| formula | space group | theory | result |
|---|---|---|---|
| Mo2Re | Fmmm | PET-OMat-S (machine-learned potential) | unit-cell volume (12 atoms) 186.5 Å³ |
| tetragonal Be2C2Si | P-4m2, No. 115 | r2SCAN | unit-cell volume 81.70 Å³; number of formula units Z 2; volume per atom 8.170 Å³ |
| L21 GaMnRu2 | - | r2SCAN0 | unit-cell volume (Z = 4) 213.4 Å³; volume per atom 13.34 Å³ |
| hexagonal Lu3PdPt2Sn3 | P-62m, No. 189 | r2SCAN | unit-cell volume 186.8 Å³; number of formula units Z 1 |
| orthorhombic AlRuTi | Amm2, No. 38 | r2SCAN | unit-cell volume 368.3 Å³; number of formula units Z 8; volume per atom 15.35 Å³ |
| cubic KS3Ta | Pm-3m, No. 221 | LAK | unit-cell volume (5 atoms) 115.8 Å³; volume per atom 23.16 Å³ |
| Zn5S3Se2 | C2 | Stillinger-Weber (force field) | unit-cell volume 423.9 Å³; number of atoms in the cell 20 |
| PtRh2Al4 | Cmmm | PET-OMat-S (machine-learned potential) | unit-cell volume 213.1 Å³; number of atoms in the cell 14; volume per atom 15.22 Å³ |
| monoclinic GaInO3 | - | PET-OMat-S+D3(BJ) (machine-learned potential) | unit-cell volume 252.5 Å³; number of formula units Z 4 |
| monoclinic CuNiO6Si2 | C2/c, No. 15 | PBE+U | unit-cell volume (Z = 4) 443.2 Å³ |
| spinel zinc rhodium oxide | - | r2SCAN | unit-cell volume 621.4 Å³; number of formula units Z 8 |
| tetragonal Sn3Te | P4/mmm, No. 123 | PET-MAD-S 1.6 (machine-learned potential) | unit-cell volume (4 atoms) 120.5 Å³; volume per atom 30.12 Å³ |
| monoclinic Au2GeS3 | Cc, No. 9 | PBEsol | unit-cell volume 515.2 Å³; number of formula units Z 4 |
| triclinic C17H15N3 | P-1, No. 2 | r2SCAN+rVV10 | unit-cell volume 618.8 Å³; number of atoms in the cell 70 |
| hexagonal ordered Ge0.5Sn0.5 | P-6m2, No. 187 | GFN1-xTB (tight binding) | unit-cell volume 113.4 Å³; number of atoms in the cell 4 |
| monoclinic Ba8Pt2RhZn | P2/m, No. 10 | r2SCAN | unit-cell volume 540.8 Å³; number of atoms in the cell 12 |